First-principles data

KAu3Si2 (C2/m) was studied in r2SCAN, where its interband ε2 (0.5 eV) equals 6.3, its interband ε2 (0.75 eV) equals 8.7, its interband ε2 (1 eV) equals 9.1, its interband ε2 (1.25 eV) equals 13, its interband ε2 (1.5 eV) equals 20 and its interband ε2 (2 eV) equals 20.

Within r2SCAN, ScNi₅Sb (P4/mmm) is found to have an interband ε2 (0.5 eV) of 18, an interband ε2 (0.75 eV) of 57, an interband ε2 (1 eV) of 49, an interband ε2 (1.25 eV) of 57, an interband ε2 (1.5 eV) of 50 and an interband ε2 (2 eV) of 27.

Within r2SCAN, Ca₆RhAu₂ (P-62m) is found to have an interband ε2 (0.5 eV) of 55, an interband ε2 (0.75 eV) of 45, an interband ε2 (1 eV) of 42, an interband ε2 (1.25 eV) of 25, an interband ε2 (1.5 eV) of 20 and an interband ε2 (2 eV) of 12.

SrAg2Zn2 (I4/mmm) was studied in r2SCAN, where its interband ε2 (3 eV) equals 3.1 and its interband ε2 (5 eV) equals 3.8.

MgAg₆Sn (P4/mmm) was studied in r2SCAN, where its interband ε2 (0.5 eV) equals 69, its interband ε2 (0.75 eV) equals 37, its interband ε2 (1 eV) equals 26, its interband ε2 (1.25 eV) equals 31, its interband ε2 (1.5 eV) equals 23 and its interband ε2 (2 eV) equals 11.

Within r2SCAN, ScMn₃B₂ (P6/mmm) is found to have an interband ε2 (0.5 eV) of 44, an interband ε2 (0.75 eV) of 25, an interband ε2 (1 eV) of 21, an interband ε2 (1.25 eV) of 22, an interband ε2 (1.5 eV) of 17 and an interband ε2 (2 eV) of 17.

Within r2SCAN, Ag2GaAl (C2/c) is found to have an interband ε2 (0.5 eV) of 69, an interband ε2 (0.75 eV) of 50, an interband ε2 (1 eV) of 44, an interband ε2 (1.25 eV) of 49, an interband ε2 (1.5 eV) of 42 and an interband ε2 (2 eV) of 27.

Within r2SCAN, Hf₆VAs₂ (P-62m) is found to have an interband ε2 (0.5 eV) of 62, an interband ε2 (0.75 eV) of 52, an interband ε2 (1 eV) of 43, an interband ε2 (1.25 eV) of 37, an interband ε2 (1.5 eV) of 29 and an interband ε2 (2 eV) of 20.

Within r2SCAN, NiPtZnAl (F-43m) is found to have an interband ε2 (3 eV) of 8.6 and an interband ε2 (5 eV) of 6.3.

Y₄GaSe₂S (P2/m) was studied in r2SCAN, where its interband ε2 (3 eV) equals 6.1 and its interband ε2 (5 eV) equals 6.0.

Cs₂HgI (Cmcm) was studied in r2SCAN+rVV10, where its interband ε2 (0.5 eV) equals 1.0, its interband ε2 (0.75 eV) equals 1.4, its interband ε2 (1 eV) equals 2.4, its interband ε2 (1.25 eV) equals 2.9, its interband ε2 (1.5 eV) equals 2.3 and its interband ε2 (2 eV) equals 1.9.

Within r2SCAN, Sc6GeAs2Se3 (C2/m) is found to have an interband ε2 (3 eV) of 8.9 and an interband ε2 (5 eV) of 8.9.

RbAcAu₂Sb₂ (P-3m1) was studied in r2SCAN+rVV10, where its interband ε2 (3 eV) equals 14 and its interband ε2 (5 eV) equals 6.1.

Within r2SCAN, YPdPtAg (Pmmm) is found to have an interband ε2 (3 eV) of 15 and an interband ε2 (5 eV) of 8.4.

Pd5AgAl6 (P2/m) was studied in r2SCAN, where its interband ε2 (0.5 eV) equals 20, its interband ε2 (0.75 eV) equals 6.1, its interband ε2 (1 eV) equals 2.8, its interband ε2 (1.25 eV) equals 1.6, its interband ε2 (1.5 eV) equals 1.1 and its interband ε2 (2 eV) equals 0.94.

Within r2SCAN, Sc2MnZnC (P4/mmm) is found to have an interband ε2 (0.5 eV) of 11, an interband ε2 (0.75 eV) of 18, an interband ε2 (1 eV) of 19, an interband ε2 (1.25 eV) of 15, an interband ε2 (1.5 eV) of 18 and an interband ε2 (2 eV) of 13.

Within r2SCAN, BaPdAuIn2 (P4/nmm) is found to have an interband ε2 (0.5 eV) of 63, an interband ε2 (0.75 eV) of 56, an interband ε2 (1 eV) of 40, an interband ε2 (1.25 eV) of 25, an interband ε2 (1.5 eV) of 21 and an interband ε2 (2 eV) of 13.

Pd₄PtIn (Cmmm) was studied in r2SCAN, where its interband ε2 (3 eV) equals 11 and its interband ε2 (5 eV) equals 5.6.

Within r2SCAN, Pd₃Ag₄ (Immm) is found to have an interband ε2 (3 eV) of 9.9 and an interband ε2 (5 eV) of 4.4.

Within r2SCAN, La₃YNi₈ (R3m) is found to have an interband ε2 (3 eV) of 19 and an interband ε2 (5 eV) of 7.8.

Within r2SCAN, Fe₁₂CoGe₃ (Pm-3m) is found to have an interband ε2 (3 eV) of 12 and an interband ε2 (5 eV) of 6.9.

Within r2SCAN, V₄MoAl (P4/mmm) is found to have an interband ε2 (0.5 eV) of 55, an interband ε2 (0.75 eV) of 46, an interband ε2 (1 eV) of 54, an interband ε2 (1.25 eV) of 48, an interband ε2 (1.5 eV) of 41 and an interband ε2 (2 eV) of 28.

ZrPtAl₂ (Pnma) was studied in r2SCAN, where its interband ε2 (0.5 eV) equals 32, its interband ε2 (0.75 eV) equals 29, its interband ε2 (1 eV) equals 28, its interband ε2 (1.25 eV) equals 30, its interband ε2 (1.5 eV) equals 29 and its interband ε2 (2 eV) equals 27.

Within r2SCAN+rVV10, Ba₂Ni₂Si (R-3m) is found to have an interband ε2 (3 eV) of 8.0 and an interband ε2 (5 eV) of 4.3.